First-principles data

Calculations on monoclinic Sn2ZrBaO7 (C2, #5) with SG4 yield a volume of the conventional unit cell (Z = 2) of 353.8 Å³.
With r2SCAN0, we obtain for chalcostibite copper antimony disulphide a unit cell volume (Z = 4) of 336.5 Å³ and a volume per atom of 21.03 Å³.
Calculations on monoclinic Sb23O30F3 (Cm, #8) with r2SCAN+rVV10 yield a cell volume V (112 atoms) of 2025 Å³ and a volume per atom of 18.08 Å³.
Calculations on NbP2 (C2/m) with r2SCAN meta-GGA yield a cell volume of 193.1 Å³, a number of atoms in the cell of 12 and a volume per atom of 16.09 Å³.
Calculations on monoclinic ordered Rb3AuBr0.5Cl1.5 (C2/m, #12) with r2SCAN+rVV10 yield a cell volume (24 atoms) of 900.7 Å³.
Calculations on beta-RuTa with r2SCAN meta-GGA yield a volume of the unit cell of 31.53 Å³ and a number of formula units Z of 1.
Calculations on trigonal SnGe4Si (P3m1, #156) with PET-OMat-S (machine-learned potential) yield a volume of the conventional unit cell of 151.2 Å³, a number of atoms in the cell of 6 and a volume per atom of 25.20 Å³.
With GGA-PBEsol, we obtain for orthorhombic gold trisulfide (Au2S3) (Fdd2, #43) a conventional cell volume (Z = 8) of 805.4 Å³.
Calculations on tetragonal ordered CuGe0.5Si0.5As2 (I-42m, #121) with r2SCAN meta-GGA yield a volume of the conventional unit cell of 329.7 Å³ and a number of atoms in the cell of 16.
Calculations on orthorhombic Sc4AsSe3 (Cmmm, #65) with r2SCAN meta-GGA yield a conventional cell volume (16 atoms) of 329.1 Å³ and a volume per atom of 20.57 Å³.
Calculations on TiMo (Cmme) with MACE-MPA-0 (machine-learned potential) yield a volume of the unit cell of 129.2 Å³ and a number of formula units Z of 4.
With GGA-PBE, we obtain for rhombohedral AlInO3 (R32, #155) a unit cell volume (hexagonal axes) of 327.3 Å³ and a number of formula units Z of 6.
Calculations on hexagonal V6ScGe4Sb2 (P6/mmm, #191) with r2SCAN meta-GGA yield a volume of the unit cell of 208.9 Å³, a number of formula units Z of 1 and a volume per atom of 16.07 Å³.
With r2SCAN meta-GGA, we obtain for monoclinic CdCa9O10 (C2/m, #12) a conventional cell volume (40 atoms) of 547.6 Å³.
With r2SCAN+rVV10, we obtain for HfNF (R-3m) a unit cell volume (hexagonal axes) of 205.4 Å³ and a number of formula units Z of 6.
With r2SCAN meta-GGA, we obtain for monoclinic W2Ta (C2/m, #12) a unit cell volume of 198.5 Å³, a number of formula units Z of 4 and a volume per atom of 16.54 Å³.
Calculations on monoclinic ordered Zr0.5Ti0.5SeS (P2/m, #10) with r2SCAN+D3(BJ) yield a volume of the unit cell (6 atoms) of 134.3 Å³ and a volume per atom of 22.38 Å³.
With r2SCAN meta-GGA, we obtain for rhombohedral VRbF6 (R-3, #148) a unit cell volume (hexagonal axes, 24 atoms) of 362.2 Å³.
Calculations on orthorhombic Al2Ru (Pnma, #62) with PET-OMat-S (machine-learned potential) yield a unit cell volume of 169.5 Å³ and a number of atoms in the cell of 12.
Calculations on orthorhombic Bi2InCa3N (Immm, #71) with r2SCAN+rVV10 yield a unit cell volume (14 atoms) of 356.2 Å³ and a volume per atom of 25.44 Å³.
With r2SCAN+rVV10, we obtain for tetragonal TiBr2F (P4_2/mmc, #131) a unit cell volume (8 atoms) of 185.5 Å³ and a volume per atom of 23.19 Å³.
Calculations on La3MgPt8 (R3m) with r2SCAN meta-GGA yield a unit cell volume (hexagonal axes, Z = 3) of 696.6 Å³.
Calculations on trigonal YSc2N3 (P-3m1, #164) with DFT-LDA yield a volume of the unit cell (6 atoms) of 71.29 Å³.
With AM05, we obtain for cubic stannous telluride a conventional cell volume (Z = 4) of 250.0 Å³.
Calculations on trigonal SnPdTa6 (P3, #143) with HSE06 hybrid DFT yield a volume of the unit cell (Z = 3) of 429.3 Å³.
With vdW-DF, we obtain for alpha-titanium a conventional cell volume (2 atoms) of 35.71 Å³ and a volume per atom of 17.85 Å³.
With GGA-PBEsol, we obtain for rhombohedral TaPbF6 (R-3, #148) a unit-cell volume (hexagonal axes) of 462.5 Å³ and a number of formula units Z of 3.
With PET-OMat-S (machine-learned potential), we obtain for tetragonal Al5IrRh4 (P4/mmm, #123) a conventional cell volume of 135.4 Å³ and a number of formula units Z of 1.
With SevenNet-0 (machine-learned potential), we obtain for cubic InFeMn6O2 (Fm-3m, #225) a unit cell volume (Z = 4) of 669.4 Å³.
With r2SCAN meta-GGA, we obtain for CsBeVS3 (Cmcm) a cell volume (Z = 4) of 531.4 Å³.
Calculations on tetragonal Be2AsI (I-42d, #122) with r2SCAN+rVV10 yield a unit cell volume (Z = 4) of 332.0 Å³.
With HSE06 hybrid DFT, we obtain for tetragonal Fe2BaPAs (I4mm, #107) a volume of the unit cell (10 atoms) of 182.0 Å³ and a volume per atom of 18.20 Å³.